Ge1 Sn1 Te2 [R-3m, No. 166] / MACE-MPA-0 (machine-learned potential) / volume of the conventional unit cell (hexagonal axes) 357.1 Å³ / number of formula units Z 3
Eu1 Hg1 Pb1 [P6₃mc, No. 186] / HISS / unit-cell volume 177.1 Å³ / number of formula units Z 2